Computed values

Crystal; Symmetry; Case; Method; Remark; Result
Sr2CaO3; P-3m1; Eu on Ca's site; r2SCAN with HSE06 band edges; -; "ZPL energy for hole capture by the 0 charge state 3.12 eV; Franck-Condon shift dFC for capture of a hole by a center of charge 0 0.96 eV; mean phonon energy Eph for capture of a hole by the 0 charge state 50 meV; HR factor S, lower limit (h⁺ capture, charge state 0) 19.1; classical hole capture barrier (q = 0) 1.20 eV; peak photon energy emitted if hole capture by the 0 charge state is radiative 2.15 eV"
Lu2WO6; P212121; Zr on Lu's site, site 4a at 0.01 0.1 0.47; r2SCAN with HSE06 band edges; further charges may be stable; "ZPL energy for hole capture by the 0 charge state 3.88 eV; Franck-Condon shift dFC for capture of a hole by a center of charge 0 0.88 eV; mean phonon energy Eph for capture of a hole by the 0 charge state 76 meV; HR factor S, lower limit (h⁺ capture, charge state 0) 11.6; classical hole capture barrier (q = 0) 2.56 eV; peak photon energy emitted if hole capture by the 0 charge state is radiative 3.00 eV"
RhSnS; P21/c; missing tin atom; r2SCAN with HSE06 band edges; -; "zero-phonon line for electron capture in charge state 0 0.32 eV; reorganization energy for electron capture by the q = 0 defect 0.06 eV; photoluminescence peak energy for radiative recombination of a conduction-band electron with the defect in charge state 0 0.26 eV; free-to-bound emission linewidth at room temperature (electron capture in charge state 0) 0.14 eV"
potassium lanthanum sulfide; R-3m; missing lanthanum atom; r2SCAN+rVV10 with HSE06 band edges; further charges may be stable; "zero-phonon line for electron capture in charge state -2 1.77 eV; reorganization energy for electron capture by the q = -2 defect 0.63 eV; mean energy of the phonons coupled to electron capture by a center of charge -2 23 meV; lower bound on the HR factor for electron capture at charge -2 27.7; classical energy barrier to non-radiative electron capture by the defect in charge state -2 0.52 eV; photoluminescence peak energy for radiative recombination of a conduction-band electron with the defect in charge state -2 1.14 eV"
α-silicon nitride; -; arsenic at an interstitial site; HSE06; further charges may be stable; "ZPL energy for hole capture by the -1 charge state 3.41 eV; Franck-Condon shift dFC for capture of a hole by a center of charge -1 1.17 eV; peak photon energy emitted if hole capture by the -1 charge state is radiative 2.24 eV; 300 K emission peak width (FWHM) for capture of a VBM hole by the -1 charge state 0.71 eV"
Rb2SrThS4; P2/m; Ba on Rb's site, site 1e at 0.5 0.5 0; r2SCAN+rVV10 with HSE06 band edges; further charges may be stable; "ZPL energy for hole capture by the 0 charge state 2.91 eV; Franck-Condon shift dFC for capture of a hole by a center of charge 0 0.38 eV; mean phonon energy Eph for capture of a hole by the 0 charge state 28 meV; HR factor S, lower limit (h⁺ capture, charge state 0) 13.8; classical hole capture barrier (q = 0) 4.16 eV; peak photon energy emitted if hole capture by the 0 charge state is radiative 2.52 eV"
barium trimolybdate; P21/c; lanthanum at the barium position; r2SCAN with HSE06 band edges; further charges may be stable; "ZPL energy for hole capture by the 0 charge state 3.21 eV; Franck-Condon shift dFC for capture of a hole by a center of charge 0 0.80 eV; mean phonon energy Eph for capture of a hole by the 0 charge state 83 meV; classical hole capture barrier (q = 0) 1.83 eV; peak photon energy emitted if hole capture by the 0 charge state is radiative 2.42 eV; 300 K emission peak width (FWHM) for capture of a VBM hole by the 0 charge state 0.63 eV"
YMo2SbO9; C2/c; hydrogen at an interstitial site; r2SCAN with HSE06 band edges; -; "ZPL energy for hole capture by the 0 charge state 2.81 eV; Franck-Condon shift dFC for capture of a hole by a center of charge 0 0.88 eV; mean phonon energy Eph for capture of a hole by the 0 charge state 78 meV; HR factor S, lower limit (h⁺ capture, charge state 0) 11.2; classical hole capture barrier (q = 0) 1.07 eV; peak photon energy emitted if hole capture by the 0 charge state is radiative 1.93 eV"
Hf3O3N2; Cm; interstitial Hf; r2SCAN with HSE06 band edges; -; "ZPL energy for hole capture by the +3 charge state 2.59 eV; Franck-Condon shift dFC for capture of a hole by a center of charge +3 0.80 eV; mean phonon energy Eph for capture of a hole by the +3 charge state 55 meV; HR factor S, lower limit (h⁺ capture, charge state +3) 14.4; classical hole capture barrier (q = +3) 1.01 eV; peak photon energy emitted if hole capture by the +3 charge state is radiative 1.79 eV"
Li4TaNb3O12; R3; fluorine at the oxygen position, site 9b at 0.01 0.38 0.47; r2SCAN with HSE06 band edges; further charges may be stable; "ZPL energy for hole capture by the 0 charge state 4.27 eV; Franck-Condon shift dFC for capture of a hole by a center of charge 0 0.89 eV; mean phonon energy Eph for capture of a hole by the 0 charge state 85 meV; HR factor S, lower limit (h⁺ capture, charge state 0) 10.4; classical hole capture barrier (q = 0) 3.22 eV; peak photon energy emitted if hole capture by the 0 charge state is radiative 3.38 eV"
Sr2ZnO3; Pnma; lithium at the zinc position; r2SCAN with HSE06 band edges; -; "zero-phonon line for electron capture in charge state 0 3.30 eV; reorganization energy for electron capture by the q = 0 defect 0.97 eV; mean energy of the phonons coupled to electron capture by a center of charge 0 46 meV; lower bound on the HR factor for electron capture at charge 0 21.0; classical energy barrier to non-radiative electron capture by the defect in charge state 0 1.40 eV; photoluminescence peak energy for radiative recombination of a conduction-band electron with the defect in charge state 0 2.33 eV"
barium orthophosphate; R-3m; sodium at the barium position, site 6c at 0 0 0.21; r2SCAN with HSE06 band edges; -; "zero-phonon line for electron capture in charge state 0 5.76 eV; reorganization energy for electron capture by the q = 0 defect 1.44 eV; mean energy of the phonons coupled to electron capture by a center of charge 0 71 meV; lower bound on the HR factor for electron capture at charge 0 20.4; classical energy barrier to non-radiative electron capture by the defect in charge state 0 3.24 eV; photoluminescence peak energy for radiative recombination of a conduction-band electron with the defect in charge state 0 4.32 eV"
Sr9Cu2Zn4O14; C2/m; lithium at the zinc position, site 4i at 0.39 0 0.8; r2SCAN with HSE06 band edges; further charges may be stable; "zero-phonon line for electron capture in charge state 0 2.75 eV; reorganization energy for electron capture by the q = 0 defect 0.71 eV; mean energy of the phonons coupled to electron capture by a center of charge 0 57 meV; lower bound on the HR factor for electron capture at charge 0 12.6; classical energy barrier to non-radiative electron capture by the defect in charge state 0 1.46 eV; photoluminescence peak energy for radiative recombination of a conduction-band electron with the defect in charge state 0 2.04 eV"
Zn2AlO2N; Cmc21; missing nitrogen atom; r2SCAN with HSE06 band edges; further charges may be stable; "zero-phonon line for electron capture in charge state +3 2.20 eV; reorganization energy for electron capture by the q = +3 defect 1.05 eV; mean energy of the phonons coupled to electron capture by a center of charge +3 33 meV; lower bound on the HR factor for electron capture at charge +3 31.6; classical energy barrier to non-radiative electron capture by the defect in charge state +3 0.31 eV; photoluminescence peak energy for radiative recombination of a conduction-band electron with the defect in charge state +3 1.15 eV"
zinc cyanamide; I-42d; missing nitrogen atom; r2SCAN with HSE06 band edges; -; "ZPL energy for hole capture by the 0 charge state 3.15 eV; Franck-Condon shift dFC for capture of a hole by a center of charge 0 1.06 eV; mean phonon energy Eph for capture of a hole by the 0 charge state 112 meV; classical hole capture barrier (q = 0) 1.04 eV; peak photon energy emitted if hole capture by the 0 charge state is radiative 2.09 eV; 300 K emission peak width (FWHM) for capture of a VBM hole by the 0 charge state 0.82 eV"
Mg3Se2S; Cc; nitrogen at the sulfur position; r2SCAN+rVV10 with HSE06 band edges; further charges may be stable; "zero-phonon line for electron capture in charge state 0 2.62 eV; reorganization energy for electron capture by the q = 0 defect 0.59 eV; mean energy of the phonons coupled to electron capture by a center of charge 0 42 meV; lower bound on the HR factor for electron capture at charge 0 14.0; classical energy barrier to non-radiative electron capture by the defect in charge state 0 1.76 eV; photoluminescence peak energy for radiative recombination of a conduction-band electron with the defect in charge state 0 2.04 eV"
Sc2TeSe2; Immm; Sc vacancy; r2SCAN+rVV10 with HSE06 band edges; -; "zero-phonon line for electron capture in charge state +1 0.92 eV; classical energy barrier to non-radiative electron capture by the defect in charge state +1 0.01 eV"
scandium vanadate; Cmcm; nitrogen at the oxygen position, site 8g at 0.24 0.98 0.25; r2SCAN with HSE06 band edges; -; "zero-phonon line for electron capture in charge state 0 2.43 eV; reorganization energy for electron capture by the q = 0 defect 0.92 eV; mean energy of the phonons coupled to electron capture by a center of charge 0 71 meV; lower bound on the HR factor for electron capture at charge 0 13.1; classical energy barrier to non-radiative electron capture by the defect in charge state 0 0.61 eV; photoluminescence peak energy for radiative recombination of a conduction-band electron with the defect in charge state 0 1.51 eV"
Nb2O5; P1; Mo on Nb's site, site 1a at 0.71 0.47 0.0; r2SCAN with HSE06 band edges; further charges may be stable; "ZPL energy for hole capture by the 0 charge state 2.74 eV; Franck-Condon shift dFC for capture of a hole by a center of charge 0 0.74 eV; mean phonon energy Eph for capture of a hole by the 0 charge state 93 meV; peak photon energy emitted if hole capture by the 0 charge state is radiative 2.00 eV; 300 K emission peak width (FWHM) for capture of a VBM hole by the 0 charge state 0.64 eV"
Sr2ZnP2; Cmc21; interstitial P; r2SCAN+rVV10 with HSE06 band edges; further charges may be stable; "zero-phonon line for electron capture in charge state +1 0.77 eV; reorganization energy for electron capture by the q = +1 defect 0.71 eV; mean energy of the phonons coupled to electron capture by a center of charge +1 17 meV; lower bound on the HR factor for electron capture at charge +1 41.7; classical energy barrier to non-radiative electron capture by the defect in charge state +1 0.00 eV"
LiTa3O8; C2/c; fluorine at the oxygen position, site 8f at 0.15 0.05 0.06; r2SCAN with HSE06 band edges; further charges may be stable; "ZPL energy for hole capture by the 0 charge state 4.60 eV; Franck-Condon shift dFC for capture of a hole by a center of charge 0 1.07 eV; mean phonon energy Eph for capture of a hole by the 0 charge state 72 meV; HR factor S, lower limit (h⁺ capture, charge state 0) 14.8; classical hole capture barrier (q = 0) 2.92 eV; peak photon energy emitted if hole capture by the 0 charge state is radiative 3.53 eV"
K2AgSbS4; Pnn2; samarium at the silver position, site 2a at 0 0 0.51; r2SCAN+rVV10 with HSE06 band edges; further charges may be stable; "zero-phonon line for electron capture in charge state +1 1.34 eV; reorganization energy for electron capture by the q = +1 defect 0.69 eV; mean energy of the phonons coupled to electron capture by a center of charge +1 23 meV; lower bound on the HR factor for electron capture at charge +1 30.4; classical energy barrier to non-radiative electron capture by the defect in charge state +1 0.15 eV; photoluminescence peak energy for radiative recombination of a conduction-band electron with the defect in charge state +1 0.65 eV"
BaNdGaO4; P212121; Ba vacancy; r2SCAN with HSE06 band edges; further charges may be stable; "zero-phonon line for electron capture in charge state -1 4.27 eV; reorganization energy for electron capture by the q = -1 defect 1.22 eV; mean energy of the phonons coupled to electron capture by a center of charge -1 48 meV; lower bound on the HR factor for electron capture at charge -1 25.5; classical energy barrier to non-radiative electron capture by the defect in charge state -1 1.92 eV; photoluminescence peak energy for radiative recombination of a conduction-band electron with the defect in charge state -1 3.06 eV"
Pr2MoB2O9; P-1; Si on B's site, site 2i at 0.24 0.75 0.84; r2SCAN with HSE06 band edges; -; "ZPL energy for hole capture by the 0 charge state 3.41 eV; Franck-Condon shift dFC for capture of a hole by a center of charge 0 1.24 eV; mean phonon energy Eph for capture of a hole by the 0 charge state 73 meV; HR factor S, lower limit (h⁺ capture, charge state 0) 17.1; classical hole capture barrier (q = 0) 0.94 eV; peak photon energy emitted if hole capture by the 0 charge state is radiative 2.16 eV"